DFT results

Formula; Space group; Case; Method; Remark; Maximum zone-center phonon frequency (no LO-TO splitting) [cm⁻¹]
Ge5Si2C; P3m1; ε_[11-20] = +1.5%, uniaxial; r²SCAN; without LO-TO splitting; 743